| formula | symmetry | functional | result |
|---|---|---|---|
| hafnium disulfide | R-3m, no. 166 | r²SCAN | band edge's slope at 300 K (conduction edge at a fixed lattice) -0.06 meV/K; band edge's zero point shift (conduction edge at a fixed lattice) -41 meV; band edge's shift at 300 K (conduction edge at a fixed lattice) -44 meV |
| ZnBe2MgS4 | P-42m, no. 111 | evGW0@r²SCAN | calculated smallest direct gap 4.920 eV |